DFT results

Within DFT (r2SCAN), hexagonal Ru5Ir (P-62m) is found to have a bandgap calculated with spin–orbit coupling (SOC) of 0.00 eV.
Within DFT (r2SCAN), hexagonal La3RhPdPtSn3 (P-6) is found to have a bandgap calculated with spin–orbit coupling (SOC) of 0.00 eV.
Within hybrid DFT (HSE06), tetragonal Na2Sc2Bi2O (I4/mmm) is found to have a bandgap calculated with spin–orbit coupling (SOC) of 0.00 eV.
Within hybrid DFT (HSE06), a random solid solution of SrCuTe0.233S0.767F (P4/nmm) is found to have a bandgap calculated with spin–orbit coupling (SOC) of 2.70 eV and a calculated bowing constant of the band gap of 0.32 eV.
orthorhombic In5Ga2Bi2 (Cmce) was studied in r²SCAN+rVV10, where its bandgap calculated with spin–orbit coupling (SOC) equals 0.00 eV.
Sr3RhSn3 (C2/m) was studied in DFT (r2SCAN), where its bandgap calculated with spin–orbit coupling (SOC) equals 0.00 eV.
Within hybrid DFT (HSE06), a random solid solution of Ca2Ga1.286Al0.714O5 (Ima2) is found to have a bandgap calculated with spin–orbit coupling (SOC) of 4.51 eV and a calculated bowing constant of the band gap of -0.14 eV.
Within DFT (r2SCAN), orthorhombic Pu3HfO7 (Cmcm) is found to have a bandgap calculated with spin–orbit coupling (SOC) of 0.00 eV.
tetragonal LaRhAgSn2 (P4/nmm) was studied in DFT (r2SCAN), where its bandgap calculated with spin–orbit coupling (SOC) equals 0.00 eV.
monoclinic Bi3Sb2 (Cm) was studied in r²SCAN+rVV10, where its bandgap calculated with spin–orbit coupling (SOC) equals 0.00 eV.
orthorhombic SrLaMg4Pt2 (Amm2) was studied in DFT (r2SCAN), where its bandgap calculated with spin–orbit coupling (SOC) equals 0.00 eV.
Within hybrid DFT (HSE06), trigonal KAcCu2Sb2 (P-3m1) is found to have a bandgap calculated with spin–orbit coupling (SOC) of 0.00 eV.
A random solid solution of Cd0.9Mg0.1CN2 (R-3m) was studied in hybrid DFT (HSE06), where its bandgap calculated with spin–orbit coupling (SOC) equals 3.69 eV, its calculated direct band gap equals 3.77 eV and its calculated bowing constant of the band gap equals 1.46 eV.
Within hybrid DFT (HSE06), rhombohedral HgBHS (R3m) is found to have a bandgap calculated with spin–orbit coupling (SOC) of 0.00 eV.
cubic MgCu4Bi (F-43m) was studied in DFT (r2SCAN), where its bandgap calculated with spin–orbit coupling (SOC) equals 0.00 eV.